First-principles data

Q: What does r2SCAN meta-GGA give for the pentacopper silicide(10-10) surface in P-62m, no. 189 (2 Cu termination above 2 Cu)?
A: The electron work function is 4.51 eV.

Task: estimate the r2SCAN meta-GGA result for ZnCuScMg in P-43m, no. 215.
Answer: formation energy from the elements -0.22 eV atom⁻¹

Task: estimate the r2SCAN meta-GGA result for Ti incorporated on the Si sublattice adjacent to a Si antisite on the N site in β-trisilicon tetranitride (remark: some electrons of Si_N–Ti_Si(-3) may be the host's own).
Answer: transition level ε(-2/-3) measured from the VBM 4.74 eV

Q: What does r2SCAN+rVV10 give for Bi2In6Co in P-62m, no. 189?
A: The electric field gradient Vzz at Bi is 4.73 ×10²¹ V/m², the EFG asymmetry parameter η at the Bi site is 0.68, the Bi NQCC (absolute value) is 48.3 MHz and the highest Bi NQR frequency is 7.73 MHz.

Q: What does r2SCAN meta-GGA give for V7Ta6 in R-3m, no. 166?
A: The average Ta Bader charge is 0.06 e and the average V Bader charge is -0.05 e.

Task: estimate the HSE06 hybrid DFT result for TlNi6Ta in P4/mmm, no. 123.
Answer: cell volume per atom 12.5 Å3/atom

Q: What does r2SCAN with HSE06 band edges give for Sn incorporated on the Ga sublattice in digallium trisulfide in Imm2, no. 44?
A: The transition level ε(+1/0) measured from the VBM is 1.45 eV, the donor ionization energy (+1/0) is 1.14 eV, the acceptor ionization energy (0/-1) is 1.47 eV and the transition level ε(0/-1) measured down from the CBM is 1.11 eV.

Task: estimate the r2SCAN meta-GGA result for AlCo4Mn3 in Im-3m, no. 229.
Answer: rms Fermi velocity 3.73 10⁵ m/s, plasma frequency along the a axis 4.04 eV, ωp,b 4.04 eV and ωp,c 4.04 eV

Task: estimate the r2SCAN meta-GGA result for Cd2SSe in P-4m2, no. 115 (biaxially strained by +3% in the (110) plane).
Answer: out-of-plane strain ε⊥ for the (110) orientation -4.625 %

Q: What does r2SCAN meta-GGA give for Au5Cs7O2 in Immm, no. 71?
A: The hull distance is 0.0 meV/atom, the crystal binding energy relative to isolated atoms is 2.67 eV atom⁻¹, the theoretical density is 6.44 g/cm³ and the SOC-corrected formation energy is -0.665 eV atom⁻¹.

Q: What does r2SCAN+rVV10 give for PaN(100) (Fm-3m)/MgAl2O4(100) (Fd-3m)?
A: The shortest film–substrate distance is 2.14 Å.

Task: estimate the r2SCAN with HSE06 band edges result for O on Se's site in Na2Se3 in Pnma (site 4c at 0.25 0.25 0.84, in the growth that favours it most) (remark: further charges may be stable).
Answer: formation energy with the Fermi level at midgap 1.11 eV

Q: What does r2SCAN meta-GGA give for CaB2C6 in Cmcm, no. 63?
A: The theoretical density is 2.16 g/cm³, the formation energy with respect to competing phases is 48 meV/atom and the crystal binding energy relative to isolated atoms is 6.88 eV atom⁻¹.

Q: What does r2SCAN+U give for CoCuF5 in C2/c, no. 15?
A: The Bader volume averaged over Cu sites is 10.4 Å3, the Bader volume averaged over Co sites is 7.1 Å3 and the Bader volume averaged over F sites is 13.9 Å3.

Task: estimate the r2SCAN+U result for MoRbF6 in Immm, no. 71.
Answer: Mo local moment 0.53 Bohr magnetons

Task: estimate the r2SCAN meta-GGA result for BiLi6CsO6 in R-3m, no. 166.
Answer: electric field gradient Vzz at Cs -5.41 ×10²¹ V/m², EFG asymmetry parameter η at the Cs site 0.00, Cs NQCC (absolute value) 0.449 MHz, highest Cs NQR frequency 0.096 MHz, electric field gradient Vzz at Li 0.19 ×10²¹ V/m² and EFG asymmetry parameter η at the Li site 0.28